Simulation summary

Cd2Sn2As3P (C2); r²SCAN+rVV10; electron density of states mass 0.025 m_e; effective density of conduction states at 300 K 9.7e+16 per cm³; distance to the next conduction band 1.30 eV; hole mass 0.31 m_e; hole density of states mass 0.40 m_e; effective density of valence states at 300 K 6.3e+18 per cm³
CeAgNa₂Br₆ (C2); r²SCAN+U; electron density of states mass 28 m_e; effective density of conduction states at 300 K 3.7e+21 per cm³; distance to the next conduction band of its spin 0.01 eV; distance to the conduction bottom of the other spin 0.86 eV; hole density of states mass 25 m_e; effective density of valence states at 300 K 3.1e+21 per cm³
C₁₃H₁₆O₄ (P2₁); r²SCAN+rVV10; electron density of states mass 7.9 m_e; effective density of conduction states at 300 K 5.6e+20 per cm³; distance to the next conduction band 0.04 eV; hole mass 12 m_e; hole density of states mass 16 m_e; effective density of valence states at 300 K 1.6e+21 per cm³
Li2VO(P2O7) (P21/c); r²SCAN+U; electron density of states mass 21 m_e; effective density of conduction states at 300 K 2.4e+21 per cm³; distance to the next conduction band of its spin 0.00 eV; hole mass 19 m_e; hole density of states mass 16 m_e; effective density of valence states at 300 K 1.6e+21 per cm³
AgKRbH₃ (P2₁/m); DFT (r2SCAN); electron density of states mass 1.1 m_e; effective density of conduction states at 300 K 2.9e+19 per cm³; distance to the next conduction band 0.00 eV; hole mass 3.1 m_e; hole density of states mass 5.1 m_e; effective density of valence states at 300 K 2.9e+20 per cm³
K2NpGeSe4 (P2/m); r²SCAN+rVV10; electron density of states mass 13 m_e; effective density of conduction states at 300 K 1.2e+21 per cm³; distance to the next conduction band of its spin 0.00 eV; hole mass 1.0 m_e; hole density of states mass 3.0 m_e; effective density of valence states at 300 K 1.3e+20 per cm³
LiLa2IrO6 (P21/c); DFT (r2SCAN); electron density of states mass 4.6 m_e; effective density of conduction states at 300 K 2.5e+20 per cm³; distance to the next conduction band of its spin 0.00 eV; hole mass 27 m_e; hole density of states mass 19 m_e; effective density of valence states at 300 K 2e+21 per cm³
C₁₈H₁₆O₅ (P1̄); r²SCAN+rVV10; electron density of states mass 13 m_e; effective density of conduction states at 300 K 1.1e+21 per cm³; distance to the next conduction band 0.05 eV; hole mass 8.1 m_e; hole density of states mass 11 m_e; effective density of valence states at 300 K 9.1e+20 per cm³